crystal, symmetry, theory, electron-phonon resistivity at 77 K in the Ziman approximation [uOhm cm]
ZrTa₂N (zirconium tantalum nitride), P4/nmm, "the Boltzmann equation for a metal (r2SCAN, scaled by Ziman's formula, with PBEsol's spin-orbit correction)", 6.14